{"compound": "NiSbO2", "space_group": "C2221", "method": "r2SCAN+U", "conduction-band effective mass [mₑ]": 0.25}
{"compound": "AgPuO3", "space_group": "Pnma", "method": "r2SCAN", "mh* along a [mₑ]": 2.2, "hole effective mass along the c axis [mₑ]": 3.3, "b-axis hole mass mh,b [mₑ]": 11}
{"compound": "P63/mmc NiAs(10-10) on I-42d AgAlS2(101)", "method": "r2SCAN+rVV10", "shortest film–substrate distance [angstrom]": 2.27, "interfacial dipole shift [eV]": -0.26}
{"compound": "C1 Cs1 N5 O2", "space_group": "Cc, No. 9", "method": "G0W0+BSE", "Eb^exc of the direct-exciton ground state [eV]": 3.880, "spectral position of the lowest-energy bright exciton [eV]": 4.943}